| Formula | Space group | Method | Result |
|---|---|---|---|
| NbFePt14 | P4/mmm | r2SCAN | nearest neighbours (Fe–Pt) 2.74 Å; nearest neighbours (Pt–Pt) 2.74 Å; nearest neighbours (Nb–Pt) 2.75 Å |
| Sc2Ir3Ge | R-3m | r2SCAN | nearest neighbours (Ir–Ge) 2.49 Å; nearest neighbours (Sc–Ir) 2.87 Å |
| Sc2Ir | Pnma | r2SCAN | nearest neighbours (Sc–Ir) 2.67 Å |
| Ca2FePt3Si4 | P-4m2 | r2SCAN | nearest neighbours (Fe–Si) 2.43 Å; nearest neighbours (Pt–Si) 2.43 Å; nearest neighbours (Ca–Si) 3.16 Å |
| La2AgZn2 | P4/mbm | r2SCAN | nearest neighbours (Zn–Zn) 2.72 Å; nearest neighbours (Ag–Zn) 2.81 Å; nearest neighbours (La–Zn) 3.14 Å |
| Tl2NbI4Br2 | C2/m | r²SCAN+rVV10 | nearest neighbours (Nb–Br) 2.51 Å; nearest neighbours (Nb–I) 2.82 Å; nearest neighbours (Tl–Br) 3.51 Å |
| CsCaIBr2 | I4/mcm | r²SCAN+rVV10 | nearest neighbours (Ca–Br) 2.86 Å; nearest neighbours (Ca–I) 3.11 Å; nearest neighbours (Cs–Br) 3.75 Å |
| Sc3MgCu2 | P4/mmm | r2SCAN | nearest neighbours (Sc–Cu) 2.76 Å; nearest neighbours (Sc–Mg) 3.23 Å |
| Y2Zr3Ga4 | P21/c | r2SCAN | nearest neighbours (Ga–Ga) 2.58 Å; nearest neighbours (Zr–Ga) 2.76 Å; nearest neighbours (Y–Ga) 2.98 Å |
| Rb3Lu(AsO4)2 | P-3m1 | r2SCAN | nearest neighbours (As–O) 1.65 Å; nearest neighbours (Lu–O) 2.20 Å; nearest neighbours (Rb–O) 2.69 Å |
| V4Pt5Au | P4/mmm | r2SCAN | nearest neighbours (V–Pt) 2.64 Å; nearest neighbours (Au–Au) 2.73 Å; nearest neighbours (Pt–Pt) 2.73 Å |
| ZrTi2AgN | P4/mmm | r2SCAN | nearest neighbours (Ti–N) 2.07 Å; nearest neighbours (Zr–N) 2.24 Å; nearest neighbours (Zr–Ag) 2.93 Å |